First-principles data

Formula, Symmetry, Case, Theory, Remark, Result, measured
monoclinic CsRbAg₂HfSe₄, P2, -, r2SCAN+rVV10, -, 5p-projected electron count per Cs site in the occupied bands 6.0; occupied Cs 5p band center relative to the valence band maximum -8.25 eV; 4p-projected electron count per Rb site in the occupied bands 6.0; occupied Rb 4p band center relative to the valence band maximum -11.06 eV; 4d-projected electron count per Ag site in the occupied bands 9.8; occupied Ag 4d band center relative to the valence band maximum -3.50 eV, -
tetragonal SrFeGaP, P4/nmm, -, r2SCAN meta-GGA, -, 4d-projected local density of states at the Fermi level per eV per strontium atom 0.37; 3d-projected local density of states at the Fermi level per eV per iron atom 0.63; 4s-projected local density of states at the Fermi level per eV per gallium atom 0.056; 4p-projected local density of states at the Fermi level per eV per gallium atom 0.49; 3p-projected local density of states at the Fermi level per eV per phosphorus atom 0.11, -
trigonal CaAl₂Ge₂, P3̄m1, -, r2SCAN meta-GGA, -, perceptual lightness L* 74; CIE 1976 a* coordinate -1; b* value -6; C* 6, -
tetragonal Pb₂Cu(OH)₄Cl₂, P4mm, -, r2SCAN+U+rVV10, -, Cu-projected spin moment magnitude from a calculation with spin-orbit coupling 0.72 μ_B, -
hexagonal GaN, -, O–Sn defect pair (ON–SnGa), HSE06 hybrid DFT, -, metastable trap level E_t − E_v (1+/2+) 2.53 eV; metastable trap depth E_c − E_t (1+/2+) 0.67 eV; metastable trap level E_t − E_v (0/1+) 2.36 eV; metastable trap depth E_c − E_t (0/1+) 0.83 eV, -
GdFeO3-type YVO₃, -, -, r2SCAN+U, -, incompressibility 198 GPa, -
cubic TaCu₂Al, Fm3̄m, -, DFT-LDA, -, mean Fermi velocity ⟨v_F⟩ 3.640 10⁵ m/s, -
orthorhombic Sr₂SnS₃F₂, Pnma, on the r2SCAN structure, "G0W0 and the Bethe-Salpeter equation, for the lowest exciton, which may be dark or indirect", -, calculated optical gap E_opt 3.42 eV, Sr2SnS3F2 (orthorhombic): band gap = 3.06 eV
Suzuki phase Na₆CdCl₈, -, H interstitial defect (Hᵢ), r2SCAN with HSE06 band edges, -, "zero-phonon line for hole capture in charge state 0 3.29 eV; Franck-Condon shift d_FC for capture of a hole by a center of charge 0 2.41 eV; average phonon energy for hole capture in charge state 0 96 meV; ΔE_b (classical, nonradiative hole capture, q = 0) 0.08 eV", -
orthorhombic DyPdGa₂(001), Cmcm, "Ga-terminated, with DyPd beneath", r2SCAN meta-GGA, -, electron work function 4.03 eV, -
Hg2CdTe3, Cc, -, r2SCAN+rVV10, -, hull distance 4 meV per atom; cohesive energy 2.00 eV atom⁻¹; density 7.15 g/cc; formation energy with SOC -0.285 eV atom⁻¹, -
triclinic CsSbAsS₄(011), P1̄, -, r2SCAN+rVV10, -, surface energy 0.21 J/m², -
monoclinic ordered GeSe₀.₂₅Te₀.₇₅, Pm, -, DFT-LDA, "doubtful: the cells may differ in a second way, such as a distortion that only some of them made, so their differences needn't come from the stated change", conduction-band effective mass 0.22 m_e, -
La6Zn5Ge, Cmmm, -, r2SCAN meta-GGA, -, DOS at the Fermi level 0.93 per eV per atom, -
tetragonal TbNi₂P₂, I4/mmm, -, r2SCAN meta-GGA, -, rigidity modulus 92.8 GPa; Young's modulus (Y) 233 GPa; Poisson ratio 0.25; density 8.05 g/cc; bulk modulus 158 GPa; elastic anisotropy index Aᵁ 0.29, -
In3Al4As7, R3m, -, PET-OMAD-S (machine-learned potential), -, volume per atom 25.1 Å³/atom, -